When the potassium strontium molybdenum chloride KSrMoCl6 (P-31c, trigonal) is calculated with r2SCAN+U+rVV10, the V/N is 29.9 Å^3/atom.

We ran r2SCAN+rVV10 on the strontium calcium gold antimonide SrCaAu2Sb2 (P-3m1, trigonal) and found that its bulk modulus is 59 GPa.

We ran r2SCAN+rVV10 on the zinc indium phosphide Zn4InP5 (P-3m1, trigonal) and found that its ΔH_f is -0.02 eV atom⁻¹.

When the aluminum indium oxide AlInO2 (I4mm, tetragonal) is calculated with hybrid DFT (HSE06), the calculated electronic band gap is 3.40 eV.